Simulation summary

Calculations on the (100) surface of Rh2CuGe [Fm-3m] (ending in half a plane of Rh over CuGe) with r2SCAN yield an azimuthally averaged tensile surface stress of 2.8 N/m.

With r2SCAN, we obtain for a (011) slab of orthorhombic Zr3InC [Cmcm, orthorhombic] (top layer Zr, then Zr and Zr) an azimuthally averaged tensile surface stress of 1.3 N/m.

With r2SCAN, we obtain for a (100) slab of monoclinic Ca5Rh2 [C2/c, monoclinic] (top layer Ca, then Rh) an azimuthally averaged tensile surface stress of 1.1 N/m.

With r2SCAN+rVV10, we obtain for the (311) surface of BiS2 [C2/m] (ending in S over S and Bi) an azimuthally averaged tensile surface stress of 0.0 N/m.

With r2SCAN, we obtain for the (010) surface of Y2Co3Si5 [Ibam] (ending in Si over YCo) an azimuthally averaged tensile surface stress of 1.1 N/m.

With r2SCAN, we obtain for the (100) surface of Pb3(PO4)2 [C2/c] (ending in half a plane of Pb over O) an azimuthally averaged tensile surface stress of 0.2 N/m.

Calculations on a (11-20) slab of rhombohedral RbIO3 [R3m, rhombohedral] (top layer O, then RbIO) with r2SCAN yield an azimuthally averaged tensile surface stress of 0.0 N/m.

With r2SCAN+rVV10, we obtain for the (100) surface of rock-salt BaTe [Fm-3m] (ending in BaTe over BaTe) an azimuthally averaged tensile surface stress of 0.5 N/m.

Calculations on the (010) surface of orthorhombic Ag2SO4 [Fddd] (ending in 2 O over Ag) with r2SCAN yield an azimuthally averaged tensile surface stress of 1.4 N/m.

Calculations on a (101) slab of orthorhombic LaPdGa [Pnma, orthorhombic] (top layer La, then Pd, La and Ga) with r2SCAN yield an azimuthally averaged tensile surface stress of 1.2 N/m.

Calculations on a (001) slab of triclinic Cs2H2SiP4O14 [P-1, triclinic] (top layer Cs, then O and O) with r2SCAN yield an azimuthally averaged tensile surface stress of -0.1 N/m.

With r2SCAN, we obtain for a (100) slab of B2 YbCd (top layer half a plane of Cd, then Yb) an azimuthally averaged tensile surface stress of 0.2 N/m.